Simulation summary

We ran hybrid DFT (HSE06) on Sc4Co2NiZn intermetallic (No. 166) and found that its compression modulus is 112 GPa.